DFT results

ordered W0.5Mo0.5Se2 (space group Cm) by GFN1-xTB (tight binding) (remark: doubtful: it relaxed to a cell whose proportions differ from the given one's by over 8%) => lowest optical phonon at the zone centre (negative if imaginary) 87.88 cm⁻¹